Simulation summary

Task: estimate the r2SCAN with spin–orbit coupling result for n-type conduction in CaZnSbF (space group P4/nmm) (remark: The undoped crystal's own electrons and holes change the coefficient by 10 μV/K or more up to 10¹⁸ per cm³ at 600 K and up to 10¹⁹ at 900 K, and the second set's often at heavier doping and lower temperature too. Those values hang on the gap, and on giving electrons and holes the same relaxation time. r2SCAN usually makes a gap too narrow. HSE06 gives these bands a gap of 0.76 eV).
Answer: maximum PF/τ at 300 K 5.2 ×10¹⁰ W/(m K² s), maximum PF/τ at 600 K 11 ×10¹⁰ W/(m K² s) and maximum PF/τ at 900 K 16 ×10¹⁰ W/(m K² s)

Task: estimate the r2SCAN+U result for Rb2Zn3PuF12 (space group C2/m).
Answer: convex hull distance ΔE_hull 61 meV atom⁻¹ and mass density 5.21 g/cm³

Task: estimate the GGA-PBEsol result for S_N (next to 1 Ta and 5 Zr) in Zr5TaN6 (space group Pm) (1 in 12).
Answer: N(E) within ~0.4 eV of E_F 0.345 states/eV per atom

Q: What does PET-OMat-S+D3(BJ) (machine-learned potential) give for CuGa3As2Te2 (space group P-4m2) (+1% biaxial strain in the (110) plane, other dimensions held) (remark: without LO-TO splitting)?
A: The highest Γ-point phonon frequency is 251 cm-1.

Q: What does r2SCAN shifted to the HSE06 gap give for high-temperature lanthanum orthoborate?
A: The n(589 nm) at 23° from c is 1.75, the b-axis refractive index at 589 nm is 1.84 and the refractive index at 589 nm for light polarized at 41° to a is 1.87.
In the lab, LaBO3 (Pnma) shows a refractive index of 1.882 (at 589 nm, greatest principal value).

Q: What does r²SCAN give for Y(SeO3)F (space group P2_1/c) (at 600 K)?
A: The 100 × F_cubic/F_harmonic at classical thermal displacements is 21, the percentage contribution of four-phonon processes to the scattering of heat-carrying phonons is 13 and the coherence contribution to lattice thermal conductivity in percent is 29.

Q: What does r2SCAN shifted to the HSE06 gap give for Cs6BaF8 (space group Fm-3m)?
A: The refractive index in the long-wavelength limit is 1.47, the ion-clamped dielectric constant is 2.16, the real part of the complex refractive index at 589 nm is 1.48, the Abbe's number is 76, the photon energy at which the direct absorption coefficient reaches 1 μm⁻¹ is 7.47 eV and the theoretical onset energy in excess of the band gap E_g is 0.42 eV.

Q: What does HSE give for the Fe_Ga–Hf_Ga complex in monoclinic gallia?
A: The charge-state transition level (0/+) referenced to the VBM is 3.23 eV and the charge-state transition level (0/+) under the CBM is 0.96 eV.

Q: What does r²SCAN give for Au3Cd (space group Pm-3m)?
A: The Au–Au nearest-neighbor distance is 2.94 Å and the Au–Cd nearest-neighbor distance is 2.94 Å.

Task: estimate the r2SCAN+rVV10 result for AgAlTeSe (space group I2_12_12_1).
Answer: convex hull distance ΔE_hull 27 meV atom⁻¹, energy of cohesion 3.57 eV per atom, mass density 5.22 g/cm³ and spin-orbit-corrected formation energy per atom -0.534 eV per atom

Task: estimate the r2SCAN+U result for schafarzikite-type MnSb2O4 (at 300 K).
Answer: κ_ph ∥ a 2.4 W/mK, κ_L,b 2.4 W/mK and lattice thermal conductivity along the c axis 3.6 W/mK

Q: What does r²SCAN give for SrMg5Al2 (space group Immm)?
A: The free-carrier plasma frequency is 4.52 eV, the rms band velocity at the Fermi level is 7.24 ×10⁵ m/s, the resistivity–mean free path product (ρλ) is 18.3 ×10⁻¹⁶ Ω m², the minimum plasma frequency is 4.48 eV, the Drude plasma energy (maximum over directions) is 4.57 eV and the ρλ along the most favorable axis is 18.2 ×10⁻¹⁶ Ω m².